DFT results

## C7H6BNO2 in P21/c
r2SCAN+rVV10 results
formation energy: -0.37 eV/atom

## Sr21La6O26 in I4/mmm
DFT-r2SCAN results
volume: 17.6 Å³/atom

## amorphous Ti22Te78 oxide
r2SCAN+rVV10 results
remark: a learned potential made the glass
harmonic heat capacity (500 K): 0.473 J/(g K)
harmonic heat capacity (600 K): 0.488 J/(g K)

## FrV(SO4)2 in P-3
r2SCAN+U results
mean Bader basin volume (Fr): 40.9 Å³
mean Bader basin volume (V): 8.0 Å³
mean Bader basin volume (S): 3.5 Å³
mean Bader basin volume (O): 15.7 Å³

## La3AlO6 in Cmc21
DFT-r2SCAN results
energy above hull: 23 meV/atom
cohesive energy: 6.87 eV/atom
density: 5.76 g/cm³

## non-crystalline SiAlSrOxNy (Si:Al:Sr = 50:35:15, O:N = 89:11)
r2SCAN+rVV10 results
remark: a learned potential made the glass
mean Born charge (Al): 2.66 e
mean Born charge (N): -2.02 e
mean Born charge (O): -1.75 e
mean Born charge (Si): 3.08 e
mean Born charge (Sr): 2.45 e

## Hf4Ir3Cu in Pmm2
DFT-r2SCAN results
mean Bader charge (Hf): 1.69 e
mean Bader charge (Ir): -1.91 e
mean Bader charge (Cu): -1.03 e

## Cs2ZnSiTe4 in Fddd
r2SCAN+rVV10 results
volume: 39.6 Å³/atom